DFT results

- YNb4S8 (P63/mmc): DFT-r2SCAN (remark: the magnetic order is undecided) magnetic moment per formula unit 0.48 μB
- Cu2CoPbSe4 (I-42m, no. 121): revTPSS (remark: another spin order may be lower) magnetic moment per formula unit 2.42 μB
- Hf2TiGa2 (P4/mbm, no. 127): DFT-PBEsol (remark: other calculations of this phase find no net moment) magnetic moment per formula unit 0.88 μB
- ZrIrCoAl (F-43m, no. 216): optB86b-vdW+SOC (remark: other calculations of this phase find no net moment) magnetic moment per formula unit 0.99 μB
- GdFeB4 (Pbam): DFT-r2SCAN magnetic moment per formula unit 5.5 μB
- L10 TiRh: r²SCANh magnetic moment per formula unit 0.59 μB
- Li2ReCl6 (R-3, no. 148): DFT-r2SCAN (remark: other calculations of this phase find no net moment) magnetic moment per formula unit 3.00 μB
- Cr3Pt (Pm-3n, no. 223): DFT-r2SCAN magnetic moment per formula unit 0.00 μB
- Zr5As2Te4 (C2/m, no. 12): r²SCAN+rVV10 (remark: the magnetic order is undecided) magnetic moment per formula unit 0.41 μB
- Fe4AlSi3 (R3): DFT-r2SCAN magnetic moment per formula unit 5.46 μB
- MnCuAl5 (Cmc21): DFT-r2SCAN (remark: the magnetic order is undecided) magnetic moment per formula unit 1.69 μB
- La3Ni3SiP2 (Cmcm, no. 63): DFT-PBE magnetic moment per formula unit 0.00 μB